Simulation summary

1. La3SiBr3 (No. 214): r2SCAN+rVV10 field gradient's asymmetry (Br) 0.11, quadrupole coupling size (Br) 31.4 MHz, highest NQR line (Br) 15.8 MHz
2. CaYZnIn (P4mm): DFT-r2SCAN field gradient's asymmetry (Zn) 0.00, quadrupole coupling size (Zn) 9.03 MHz, highest NQR line (Zn) 2.71 MHz
3. IrCr2MnO8 (No. 65): r2SCAN+U field gradient's asymmetry (Mn) 0.94, quadrupole coupling size (Mn) 24.6 MHz, highest NQR line (Mn) 6.56 MHz, field gradient Vzz (Cr) -4.27 ×10²¹ V/m², field gradient's asymmetry (Cr) 0.25
4. Mn6Mg4CsO15 (No. 229): r2SCAN+U field gradient's asymmetry (Mn) 0.00, quadrupole coupling size (Mn) 17.1 MHz, highest NQR line (Mn) 5.12 MHz
5. Al3AuHf2 (No. 166): DFT-r2SCAN field gradient's asymmetry (Hf) 0.00, field gradient Vzz (Al) 0.90 ×10²¹ V/m², field gradient's asymmetry (Al) 0.05